Compound & Space group & Theory & Compression modulus [GPa] \\
\hline
TiV3O9 & C2/m & r²SCAN+U & 136 \\